DFT results

Task: estimate the SevenNet-0 (machine-learned potential) result for RbCuC2 (P42/mmc).
Answer: bulk modulus 30 GPa

Q: What does DFT-r2SCAN give for La2Ni4GaP3 (P-4m2)?
A: The electrons per atom (filled shells, La 5d) is 2.4, the electrons per atom (filled shells, La 4f) is 0.2, the band centre from the Fermi level (filled shells, La 4f) is -2.10 eV, the electrons per atom (filled shells, Ni 3d) is 8.9, the band centre from the Fermi level (filled shells, Ni 3d) is -2.12 eV and the electrons per atom (filled shells, Ga 4s) is 1.2.

Task: estimate the r²SCAN+U result for CoLaO<sub>3</sub> (C2/c).
Answer: energy above hull 56 meV/atom and density 7.03 g/cm³
When CoLaO3 (R-3c) is measured, the density is 7280 kg/m³, or 7.28 g/cm³ (298 K, from lattice constants).

Q: What does r²SCAN+rVV10 give for CuBaSF (P4/nmm)?
A: The net magnetic moment is 0.00 μB/atom.

Q: What does r²SCAN, against HSE06's band edges give for interstitial F (F<sub>i</sub>) in Zr<sub>3</sub>N<sub>4</sub> (Pnma)?
A: The defect's donor level, below the conduction-band bottom is 1.13 eV, the defect's acceptor level, above the valence-band top is 0.85 eV and the defect's deepest level, from the nearer band edge is 0.85 eV.

Task: estimate the DFT-r2SCAN result for Ir<sub>5</sub>FeMg<sub>2</sub>B<sub>2</sub> (P4/mbm).
Answer: formation energy -0.49 eV/atom

Q: What does r²SCAN+U give for PuS<sub>2</sub>O<sub>8</sub> (R3)?
A: The energy above hull is 0.0 meV/atom and the density is 4.01 g/cm³.

Q: What does r²SCAN+rVV10 shifted to the HSE06 gap give for YInTe2 (P3m1)?
A: The refractive index at long wavelengths is 2.98, the electronic permittivity is 8.87, the refractive index at 589 nm is 3.88, the birefringence at long wavelengths is 0.277, the birefringence at 589 nm is 0.988 and the onset of direct absorption at 1 per μm is 2.11 eV.